Computed values

When CaMnO$_3$ (space group #62) is calculated with LDA, the crystal density is 4.88 g/cm³.
We ran r2SCAN on Sc$_2$OsIr (space group #123) and found that its crystal density is 11.91 g/cm³, its atomisation energy per atom is 6.59 eV per atom and its density of states at the Fermi level is 0.54 per eV per atom.
When Hf2CN (space group P4/mmm) is calculated with PBEsol, the crystal density is 13.47 g/cm³, the average nearest-neighbor distance is 2.276 Å, the average distance d$_{avg}$ from C to the 6 nearest atoms is 2.277 Å and the average distance d$_{avg}$ from N to the 6 nearest atoms is 2.277 Å.
When Tl$_3$MoCl$_5$ (space group #67) is calculated with r2SCAN+U+rVV10, the crystal density is 5.83 g/cm³.
When LiPbF$_3$ (space group #167) is calculated with r2SCAN, the crystal density is 7.59 g/cm³ and the atomisation energy per atom is 4.19 eV per atom.
We ran PBE on VBO$_3$ (space group #2) and found that its crystal density is 4.49 g/cm³, its decomposition energy (negative if stable) is 65 meV per atom and its atomisation energy per atom is 6.46 eV per atom.
We ran r2SCAN+rVV10 on AgGaSiSe$_4$ (space group #7) and found that its crystal density is 5.13 g/cm³, its decomposition energy (negative if stable) is -4 meV per atom and its atomisation energy per atom is 3.63 eV per atom. As measured, AgGaSiSe4 (orthorhombic) has a density of 5.003 g/cm³ (180 K, calculated from X-ray cell).
We ran PBE on Hf4Ni7Sn6 (space group Im-3m) and found that its crystal density is 10.45 g/cm³, its decomposition energy (negative if stable) is 206 meV per atom, its atomisation energy per atom is 4.89 eV per atom and its density of states at the Fermi level is 1.06 per eV per atom.